First-principles data

Compound  Symmetry  Theory  Remark  Result
HfMoCN  P3m1, No. 156  r²SCAN  -  volume of the unit cell (8 atoms) 90.90 Å³
Mg2SnS4  Pnma  PBE  -  unit cell volume (28 atoms) 623.7 Å³
Zn2FeO3  Cmc21, No. 36  r²SCAN+U  -  volume of the unit cell 289.4 Å³; number of formula units Z 4; volume per atom 12.06 Å³
Cd3Ga2  P-3m1, No. 164  PET-OMat-S (machine-learned potential)  -  unit-cell volume 119.0 Å³; number of formula units Z 1
α-Cr  -  PBEsol  -  volume of the conventional unit cell (2 atoms) 22.28 Å³
LaTiOSe2  C2/m, No. 12  r²SCAN  -  unit cell volume (Z = 4) 396.6 Å³; volume per atom 19.83 Å³
Gd(SeO3)Cl  Pnma, No. 62  r²SCAN  -  unit-cell volume (24 atoms) 460.3 Å³
TiTaRu2  Cmcm, No. 63  HSE06  -  cell volume (16 atoms) 238.5 Å³; volume per atom 14.91 Å³
Hg2Mg3S2Te3  Imm2  PBEsol  -  cell volume 583.7 Å³; number of atoms in the cell 20
ordered Sn0.5Ge0.5O2  Pmn21, No. 31  PBE  -  volume of the conventional unit cell (12 atoms) 133.9 Å³; volume per atom 11.16 Å³
CoAg2Cu  P4/mmm, No. 123  r²SCAN  -  unit cell volume (Z = 1) 57.85 Å³
PuSb  Pm-3m, No. 221  LDA  -  unit-cell volume 48.67 Å³; number of formula units Z 1
MgPb2SnS4  C2/m, No. 12  LDA  -  unit cell volume (Z = 2) 360.3 Å³
CaCuF6  R-3, No. 148  r²SCAN  -  unit cell volume (hexagonal axes, Z = 3) 309.4 Å³
CoMnB  Fmmm  SevenNet-0 (machine-learned potential)  -  unit-cell volume 213.1 Å³; number of atoms in the cell 24; volume per atom 8.881 Å³
ScNb2C2  R-3m, No. 166  PBEsol  -  volume of the unit cell (hexagonal axes, Z = 3) 197.8 Å³
K2VBr3F  Immm, No. 71  HSE06  not the ground state  conventional cell volume 381.0 Å³; number of formula units Z 2
pyrochlore Er2Mn2O7  -  r²SCAN  -  unit cell volume 950.4 Å³; number of formula units Z 8; volume per atom 10.80 Å³
Rb2BeTiO4  F-43m, No. 216  r²SCAN  -  cell volume V (Z = 4) 497.9 Å³; volume per atom 15.56 Å³
TiTa2Si6  C222  PBE  -  cell volume (Z = 2) 260.9 Å³
Zr2Pd  Fmmm, No. 69  EAM (force field)  -  volume of the unit cell (12 atoms) 252.0 Å³
Mg3TeO6  R3, No. 146  r²SCAN  -  conventional cell volume (hexagonal axes) 315.3 Å³; number of atoms in the cell 30
TaNb2C3  Amm2, No. 38  PET-OMat-S (machine-learned potential)  -  unit-cell volume (12 atoms) 140.4 Å³
Si2CGe  R3m, No. 160  PBE  -  cell volume V (hexagonal axes) 185.9 Å³; number of atoms in the cell 12
Ge5Si3  Cm, No. 8  GFN1-xTB (tight binding)  -  unit cell volume 374.0 Å³; number of formula units Z 2; volume per atom 23.37 Å³
Zn3S2Se  Imm2  PBEsol  -  volume of the conventional unit cell 242.2 Å³; number of atoms in the cell 12
Ag3SbS3  Cc, No. 9  r²SCAN+rVV10  -  volume of the conventional unit cell (28 atoms) 618.8 Å³; volume per atom 22.10 Å³
Ta6VCr2Co3  Immm, No. 71  PBEsol  -  volume of the unit cell (24 atoms) 341.0 Å³
ScCuTe2  P3m1, No. 156  PBE  -  unit cell volume (4 atoms) 105.5 Å³
Mn7Ni4Al5  P4mm, No. 99  r²SCAN  -  unit cell volume (16 atoms) 204.5 Å³
TaNb2W3  P4/mmm, No. 123  MACE-MPA-0 (machine-learned potential)  -  cell volume V (Z = 1) 102.5 Å³; volume per atom 17.08 Å³
Cr3Rh2O12  Pbcn, No. 60  r²SCAN+U  -  volume of the conventional unit cell (Z = 4) 959.5 Å³; volume per atom 14.11 Å³